compound; functional; remark; ΔE_v (film relative to the substrate) [eV]; ΔE_c (film relative to the substrate) [eV]
NaBr(100) (Fm-3m)/LaOBr(001) (P4/nmm); r2SCAN+rVV10 with HSE06 band edges; -; 0.390; 0.703
BaCu₂Se₂(100) (Pnma)/AgAlSe₂(110) (I-42d); r2SCAN+rVV10 with HSE06 band edges; -; 0.598; -0.0244
I4/mmm Ba2ZrO4(110) on P4/mmm K2PdCl4(100); r2SCAN+rVV10 with HSE06 band edges; -; 1.23; 2.79
Fd-3m Lu2Ti2O7(110) on Fm-3m Tl2PtCl6(110); r2SCAN+rVV10 with HSE06 band edges; -; -0.06; 1.66
SrBi₂O₄(100) (C2/m)/CdSe(110) (F-43m); r2SCAN+rVV10 with HSE06 band edges; -; -0.996; 1.15
BaCu₂O₂(112) (I4₁/amd)/CeO₂(111) (Fm-3m); r2SCAN+rVV10 with HSE06 band edges; -; 1.74; 0.85
P4/nmm SrHCl(001) on P63/mmc MgMoN2(10-12); r2SCAN+rVV10 with HSE06 band edges; -; -3.14; 0.63
LuPO₄(100) (I4₁/amd)/MgF₂(110) (P4₂/mnm); r2SCAN+rVV10 with HSE06 band edges; -; 1.47; 0.13
CaO(100) (Fm-3m)/BN(110) (F-43m); r2SCAN+rVV10 with HSE06 band edges; -; 2.60; 2.12
Te(10-10) (P3₁21)/MoSe₂(0001) (P6₃/mmc), coincidence cell 2; r2SCAN+rVV10 with HSE06 band edges; -; 0.809; -0.181
GeO₂(10-11) (P3₁21)/Sr₄P₂O(001) (I4/mmm); r2SCAN+rVV10 with HSE06 band edges; -; -3.79; -0.26
As₂S₃(010) (P2₁/c)/Ge₂Sb₂Te₅(0001) (P-3m1); r2SCAN+rVV10 with HSE06 band edges; -; -1.41; 0.97
TeO₃(0001) (R-3c)/SeO₂(100) (P4₂/mbc); r2SCAN+rVV10 with HSE06 band edges; -; -2.18; -4.05
BaTiO₃(11-20) (R3m)/Cs₂O(0001) (R-3m); r2SCAN+rVV10 with HSE06 band edges; -; -3.15; -1.75
MgWO₄(010) (P2/c)/ScTaO₄(010) (P2/c); r2SCAN+rVV10 with HSE06 band edges; -; -0.479; -1.46
F-43m CuI(110) on F-43m AlSb(110); HSE; not checked against measurements; -0.56; 0.43
LiF(100) (Fm-3m)/LaOF(100) (P4/nmm), coincidence cell 2; r2SCAN+rVV10 with HSE06 band edges; -; -3.12; 2.34